HSE gives the Ta-S pair (Ta<sub>Hf</sub>–S<sub>O</sub>) in m-HfO<sub>2</sub> (remark: S_O–Ta_Hf(+5) may not be converged; the host may rearrange around S_O–Ta_Hf(+5); a level of S_O–Ta_Hf may be missing) an association energy for S<sub>O</sub>[4+] + Ta<sub>Hf</sub>[+] ⇌ (S<sub>O</sub>-Ta<sub>Hf</sub>)[5+] (> 0 is attractive) of -0.75 eV. PBE0 gives the Ge-As pair (Ge<sub>Si</sub>–As<sub>Si</sub>) in quartz (SiO<sub>2</sub>) [P3<sub>2</sub>21] an association energy for As<sub>Si</sub>[+] + Ge<sub>Si</sub>[0] ⇌ (As<sub>Si</sub>-Ge<sub>Si</sub>)[+] (> 0 is attractive) of 0.08 eV. HSE predicts that Be on Ga's site next to N on O's site in beta-Ga2O3 [C2/m] (remark: Be_Ga–N_O(+6) has rearranged away from the named sites; the host may rearrange around Be_Ga–N_O(+6); Be_Ga–N_O(+6) may not be converged) has an association energy for Fermi level at the host's own trapped hole's level (> 0 is attractive) of 2.60 eV. r²SCAN predicts that the Ca-Al pair (Ca<sub>Zr</sub>–Al<sub>Zr</sub>) in monoclinic ZrO<sub>2</sub> (remark: the host may rearrange around Al_Zr–Ca_Zr(+1); a lower state of Al_Zr–Ca_Zr(+1) may be missing; the host may rearrange around Al_Zr(+1); the host may rearrange around Ca_Zr(0)) has an association energy for Al<sub>Zr</sub>[+] + Ca<sub>Zr</sub>[0] ⇌ (Al<sub>Zr</sub>-Ca<sub>Zr</sub>)[+] (> 0 is attractive) of 0.77 eV. HSE predicts that Mg on Si's site next to O on N's site in β-Si3N4 [P63/m] (remark: the host may rearrange around Mg_Si–O_N(-3); the host may rearrange around O_N(-1)) has an association energy for Mg<sub>Si</sub>[2-] + O<sub>N</sub>[-] ⇌ (Mg<sub>Si</sub>-O<sub>N</sub>)[3-] (> 0 is attractive) of -0.51 eV. HSE predicts that the In-B pair (In<sub>Ga</sub>–B<sub>Ga</sub>) in GaN has an association energy for p-type limit, E<sub>F</sub> = E<sub>v</sub> (> 0 is attractive) of 0.23 eV, an association energy for E<sub>F</sub> = E<sub>v</sub> + E<sub>g</sub>/2 (> 0 is attractive) of 0.15 eV, an association energy for n-type limit, E<sub>F</sub> = E<sub>c</sub> (> 0 is attractive) of 0.15 eV and an association energy for neutral pair from neutral constituents (> 0 is attractive) of 0.15 eV.